1. tetragonal Nb2Ni2In (No. 127): BEEF-vdW conventional cell volume (10 atoms) 159.0 Å³, volume per atom 15.90 Å³
2. Sn3S2Se4 (C2/m): optB88-vdW volume of the unit cell (Z = 2) 477.8 Å³, volume per atom 26.55 Å³
3. SnS2 (I-42d): WC (remark: doubtful: it relaxed to a cell whose proportions differ from the given one's by over 8%) cell volume 322.4 Å³, number of formula units Z 4
4. monoclinic ordered PtS0.5Te0.5 (No. 11): PBEsol unit-cell volume (8 atoms) 162.3 Å³
5. rhombohedral MgLa2HfO6 (No. 148): HSEsol cell volume (hexagonal axes, 30 atoms) 381.8 Å³
6. In3Ga4Sb7 (R3m): PBEsol cell volume V (hexagonal axes, Z = 3) 1308 Å³, volume per atom 31.15 Å³
7. MAX-phase niobium gallium carbide: PBEsol volume of the unit cell 113.4 Å³, number of formula units Z 2, volume per atom 14.17 Å³
8. orthorhombic Cs2ScAgC6 (No. 38): PBEsol volume of the conventional unit cell (20 atoms) 473.2 Å³
9. orthorhombic NbSi (No. 65): LAK cell volume 64.26 Å³, number of formula units Z 2, volume per atom 16.06 Å³
10. monoclinic Pt4Pd (No. 12): PBE cell volume 155.3 Å³, number of formula units Z 2
11. B19 AuCd (No. 51): r²SCAN volume of the unit cell 75.24 Å³, number of formula units Z 2, volume per atom 18.81 Å³
12. MgZnSe2 (R3m): PBEsol unit-cell volume (hexagonal axes) 580.3 Å³, number of atoms in the cell 24
13. orthorhombic Co2Pd2Pt (No. 71): r²SCAN conventional cell volume 136.7 Å³, number of formula units Z 2, volume per atom 13.67 Å³
14. Mg2CoVO6 (P21/m): PBE+U unit-cell volume 187.4 Å³, number of formula units Z 2, volume per atom 9.370 Å³
15. InAlNAs (Pmm2): PET-MAD-S 1.6 (machine-learned potential) cell volume V 73.09 Å³, number of formula units Z 1, volume per atom 18.27 Å³
16. tetragonal HfSiSe4 (No. 88): PET-OMat-S (machine-learned potential) conventional cell volume (24 atoms) 536.1 Å³, volume per atom 22.34 Å³
17. orthorhombic Mn3Pd4Cu (No. 69): r²SCAN conventional cell volume (32 atoms) 459.8 Å³, volume per atom 14.37 Å³
18. tetragonal NaInGa4Se8 (No. 111): BLYP unit cell volume 425.0 Å³, number of atoms in the cell 14
19. orthorhombic zinc germanate (Zn2GeO4) (No. 65): PBE0 cell volume V 145.8 Å³, number of formula units Z 2
20. rhombohedral SrB2PtO6 (No. 148): LDA unit-cell volume (hexagonal axes, 30 atoms) 332.6 Å³
21. rhombohedral BiBO (BiB3O6) (No. 148): r²SCAN unit cell volume (hexagonal axes, 60 atoms) 705.0 Å³
22. cubic HfWCu4 (No. 216): r²SCAN cell volume V 328.3 Å³, number of formula units Z 4
23. hexagonal NbRuGe (No. 187): PBEsol unit-cell volume (Z = 1) 45.28 Å³
24. trigonal Hf4CNS2 (No. 149): MACE-MPA-0 (machine-learned potential) conventional cell volume (24 atoms) 353.1 Å³